Computed values

At the DFT-r2SCAN level, Sc₂Sn (P6₃/mmc) shows a real part of the relative permittivity at 633 nm of 7.4 and an ε″(633 nm) of 18.

According to DFT-r2SCAN, YRuAl (Pbcm) has a real part of the relative permittivity at 633 nm of -0.90 and an ε″(633 nm) of 20.